Computed values

1. RbRuH₂Cl₈ [P-1]: r²SCAN+rVV10 unit cell volume (12 atoms) 276.0 Å³
2. Cu3Au-type PtNi₃: r2SCAN cell volume 47.56 Å³, number of formula units Z 1
3. In2SnGeGa2Se6 [Amm2]: r2SCAN unit-cell volume 572.6 Å³, number of formula units Z 2, volume per atom 23.86 Å³
4. MoAu5 [P-62m]: HSE06 (remark: doubtful: the run may have ended in a false, metastable or unconverged electronic or spin state) unit cell volume 102.9 Å³, number of formula units Z 1
5. Sr₂TiPtO₆ [P4/mcc]: PBEsol unit-cell volume (Z = 2) 241.4 Å³, volume per atom 12.07 Å³
6. hexagonal zinc metatitanate: rigid-ion Morse (force field) cell volume V (hexagonal axes) 310.7 Å³, number of formula units Z 6
7. GeBi₄Te₇ [P-3m1]: GFN1-xTB (tight binding) unit cell volume (12 atoms) 346.6 Å³
8. ZrS₂Br₂ [P-1]: HSE06+D3 volume of the conventional unit cell (Z = 2) 249.8 Å³